First-principles data

Task: estimate the r2SCAN meta-GGA result for RhSi4As4 in P1.
Answer: average Bader volume of Rh 19.6 Å³, average Bader volume of Si 14.0 Å³ and average Bader volume of As 24.3 Å³

Task: estimate the r2SCAN meta-GGA result for Sc2Cu3Al5 in Cmc2_1.
Answer: average Bader volume of Sc 11.5 Å³, average Bader volume of Cu 25.1 Å³ and average Bader volume of Al 11.9 Å³